Calculations on trigonal aluminum protactinium titanium oxide (AlPaTiO₆) (#163) with r2SCAN yield an electric field gradient V_zz at Al of 0.098 ×10²¹ V/m², an asymmetry parameter of the electric field gradient at Al of 0.00, an Al quadrupolar coupling constant C_Q (absolute value) of 0.346 MHz, a highest-frequency Al NQR line of 0.104 MHz, an electric field gradient V_zz at Pa of -23.1 ×10²¹ V/m² and an asymmetry parameter of the electric field gradient at Pa of 0.00.
With r²SCAN+rVV10, we obtain for TaP2NCl12 (C2/c) an electric field gradient V_zz at Ta of 3.45 ×10²¹ V/m², an asymmetry parameter of the electric field gradient at Ta of 0.87, a Ta quadrupolar coupling constant C_Q (absolute value) of 264 MHz, a highest-frequency Ta NQR line of 52.0 MHz, an electric field gradient V_zz at P of -4.69 ×10²¹ V/m² and an asymmetry parameter of the electric field gradient at P of 0.11.
Calculations on tetragonal intermetallic Ti₂W₂Mn (#139) with r2SCAN yield an electric field gradient V_zz at Mn of -1.28 ×10²¹ V/m², an asymmetry parameter of the electric field gradient at Mn of 0.00, a Mn quadrupolar coupling constant C_Q (absolute value) of 10.2 MHz and a highest-frequency Mn NQR line of 3.05 MHz.
With r²SCAN+U, we obtain for hexagonal manganese iron oxide (Mn₃FeO₈) (#186) an electric field gradient V_zz at Mn of -1.71 ×10²¹ V/m², an asymmetry parameter of the electric field gradient at Mn of 1, a Mn quadrupolar coupling constant C_Q (absolute value) of 13.7 MHz, a highest-frequency Mn NQR line of 3.62 MHz, an electric field gradient V_zz at Fe of -3.72 ×10²¹ V/m² and an asymmetry parameter of the electric field gradient at Fe of 0.00.
Calculations on monoclinic intermetallic LaY₂Pd₄Ga₂ (#12) with r2SCAN yield an electric field gradient V_zz at Ga of 7.59 ×10²¹ V/m², an asymmetry parameter of the electric field gradient at Ga of 0.23, a Ga quadrupolar coupling constant C_Q (absolute value) of 31.4 MHz and a highest-frequency Ga NQR line of 15.8 MHz.
With r²SCAN+rVV10, we obtain for hexagonal Ti₃SbTe₃ (#176) an electric field gradient V_zz at Ti of -1.57 ×10²¹ V/m², an asymmetry parameter of the electric field gradient at Ti of 0.78, a Ti quadrupolar coupling constant C_Q (absolute value) of 9.35 MHz, a highest-frequency Ti NQR line of 1.87 MHz, an electric field gradient V_zz at Sb of 2.87 ×10²¹ V/m² and an asymmetry parameter of the electric field gradient at Sb of 0.27.
Calculations on rhombohedral strontium nickel silicide (SrNi₁₂Si₆) (#166) with r2SCAN yield an electric field gradient V_zz at Sr of -2.51 ×10²¹ V/m², an asymmetry parameter of the electric field gradient at Sr of 0.00, a Sr quadrupolar coupling constant C_Q (absolute value) of 18.5 MHz, a highest-frequency Sr NQR line of 3.09 MHz, an electric field gradient V_zz at Si of 2.43 ×10²¹ V/m² and an asymmetry parameter of the electric field gradient at Si of 0.35.
Calculations on hexagonal Zr₂CAs (#194) with r2SCAN yield an electric field gradient V_zz at As of -2.97 ×10²¹ V/m², an asymmetry parameter of the electric field gradient at As of 0.00, an As quadrupolar coupling constant C_Q (absolute value) of 22.3 MHz and a highest-frequency As NQR line of 11.2 MHz.
Calculations on BaCa2Zn2 (P21/m) with r2SCAN yield an electric field gradient V_zz at Ba of -3.41 ×10²¹ V/m², an asymmetry parameter of the electric field gradient at Ba of 0.19, a Ba quadrupolar coupling constant C_Q (absolute value) of 19.4 MHz and a highest-frequency Ba NQR line of 9.77 MHz.
Calculations on rhombohedral sodium manganese chromium sulfide (NaMn₂Cr₃S₈) (#160) with r2SCAN yield an electric field gradient V_zz at Na of -0.006 ×10²¹ V/m², an asymmetry parameter of the electric field gradient at Na of 0.00, a Na quadrupolar coupling constant C_Q (absolute value) of 0.015 MHz, a highest-frequency Na NQR line of 0.007 MHz, an electric field gradient V_zz at Cr of -1.48 ×10²¹ V/m² and an asymmetry parameter of the electric field gradient at Cr of 0.41.
Calculations on tetragonal SnSrSe₂F (#129) with r2SCAN yield an electric field gradient V_zz at F of 1.24 ×10²¹ V/m² and an asymmetry parameter of the electric field gradient at F of 0.00.
With r2SCAN, we obtain for rhombohedral gadolinium nickel aluminum germanide (GdNiAl₄Ge₂) (#166) an electric field gradient V_zz at Gd of 2.35 ×10²¹ V/m², an asymmetry parameter of the electric field gradient at Gd of 0.00, a Gd quadrupolar coupling constant C_Q (absolute value) of 72.2 MHz, a highest-frequency Gd NQR line of 36.1 MHz, an electric field gradient V_zz at Ni of -0.92 ×10²¹ V/m² and an asymmetry parameter of the electric field gradient at Ni of 0.00.